Ge31Si (space group I-43m)
functional: HSE06 hybrid DFT
calculated band gap E_g: 0.77 eV

Zn3O (space group Pmc21)
functional: r2SCAN meta-GGA
calculated band gap E_g: 0.00 eV

chalcopyrite copper gallium ditelluride (space group I-42d)
functional: HSE06 hybrid DFT
calculated band gap E_g: 1.32 eV
observed: band gap 1.24 eV (chalcopyrite, direct)

Ru3AlSb4 (space group Cmc21)
functional: r2SCAN+rVV10
calculated band gap E_g: 0.00 eV

LiSrNb2O6F (space group I-4m2)
functional: HSE06 hybrid DFT
calculated band gap E_g: 3.39 eV

ordered Sr0.5Ca0.5HfO3 (space group Imm2)
functional: an optimally tuned hybrid with spin-orbit coupling
calculated band gap E_g: 6.50 eV

NiCu4Al2 (space group R3m), (11-20) slab, 4.0 Å thick layer
functional: HSE06 hybrid DFT
calculated band gap E_g: 0.00 eV

Sr2AuSi3 (space group Fmmm)
functional: r2SCAN meta-GGA
calculated band gap E_g: 0.00 eV

Mg3Pb3Cu4In4 (space group Cm), Cm order with 38% unlike pairs
functional: GGA-PBEsol
calculated band gap E_g: 0.00 eV

RbInO2 (space group R3m), constrained to the KInO2 lattice
functional: mBJ
calculated band gap E_g: 4.35 eV

La4NiSb5 (space group P4mm)
functional: r2SCAN+rVV10
calculated band gap E_g: 0.00 eV

Ba4P (space group Cm)
functional: r2SCAN+rVV10
calculated band gap E_g: 0.00 eV

Al2SnO4 (space group Ama2)
functional: GW (G₀W₀@r2SCAN)
calculated band gap E_g: 5.91 eV

C4H4N2O3 (space group P21/c)
functional: HSE06 hybrid DFT
calculated band gap E_g: 5.43 eV

IOCl (space group P21/c)
functional: HSE06 hybrid DFT
calculated band gap E_g: 2.54 eV

Fr2RbGaF6 (space group Fm-3m)
functional: r2SCAN meta-GGA
calculated band gap E_g: 6.81 eV